* monoclinic Sr8Mg2Zn (#12): DFT-r2SCAN volume of the conventional unit cell (Z = 2) 967.3 Å³
* MgO (magnesium oxide): PBE+D2 volume of the unit cell (8 atoms) 74.01 Å³
* trigonal ordered Al0.5Ga0.5Sb (#156): MACE-MPA-0 (machine-learned potential) conventional cell volume 119.4 Å³, number of atoms in the cell 4
* monoclinic Fe2Sb3Te (#6): DFT-r2SCAN unit cell volume 126.5 Å³, number of atoms in the cell 6
* monoclinic MoAs2 (molybdenum diarsenide) (#12): DFT-PBEsol conventional cell volume 199.2 Å³, number of formula units Z 4
* BaAg2MnO6 (P-1): DFT-r2SCAN unit-cell volume 581.6 Å³, number of formula units Z 4
* orthorhombic Sc3HfIr2 (#26): DFT-r2SCAN volume of the conventional unit cell 237.6 Å³, number of formula units Z 2
* rhombohedral BaAl2TiO6 (#155): DFT-PBE volume of the conventional unit cell (hexagonal axes, Z = 3) 335.5 Å³
* rhombohedral LaInF6 (#148): DFT-PBEsol (remark: doubtful) unit cell volume (hexagonal axes, Z = 3) 505.4 Å³, volume per atom 21.06 Å³
* Nb5Se8 (C2/m): DFT-r2SCAN unit cell volume 562.1 Å³, number of atoms in the cell 26, volume per atom 21.62 Å³
* YRh3P (I4mm): DFT-PBEsol unit cell volume 160.2 Å³, number of formula units Z 2
* orthorhombic SrGa2Se4 (strontium selenogallate) (#66): DFT-r2SCAN unit-cell volume (Z = 4) 762.3 Å³
* PtCu2Al3 (Fmm2): PET-OMat-S (machine-learned potential) conventional cell volume (24 atoms) 345.2 Å³
* monoclinic AgBiCl4 (#12): PBE+D3(BJ) unit cell volume (Z = 2) 331.7 Å³, volume per atom 27.64 Å³
* fluorite TiO2 (Fm-3m): SCAN cell volume V (12 atoms) 110.3 Å³
* tetragonal VNi2 (#139): MS-PBEl conventional cell volume 67.83 Å³, number of formula units Z 2
* monoclinic BaEuF5 (#15): DFT-r2SCAN unit cell volume 434.8 Å³, number of formula units Z 4
* tetragonal YRu2P2 (#139): vdW-DF volume of the unit cell 164.9 Å³, number of atoms in the cell 10, volume per atom 16.49 Å³
* Cu2STe (R3m): BEEF-vdW cell volume (hexagonal axes) 523.0 Å³, number of atoms in the cell 24
* trigonal CdPbSeTe (#156): DFT-PBEsol volume of the conventional unit cell 141.2 Å³, number of atoms in the cell 4, volume per atom 35.30 Å³
* orthorhombic BaIn5 (#65): DFT-r2SCAN conventional cell volume (Z = 2) 353.3 Å³
* orthorhombic V6CrOs4Ru (#44): DFT-r2SCAN unit cell volume (24 atoms) 318.4 Å³
* cubic SrSc2O4 (strontium scandate) (#227): MACE-MPA-0 (machine-learned potential) unit cell volume (Z = 8) 807.7 Å³, volume per atom 14.42 Å³
* hexagonal YV6Sn6 (#191): DFT-r2SCAN unit cell volume 239.9 Å³, number of formula units Z 1, volume per atom 18.45 Å³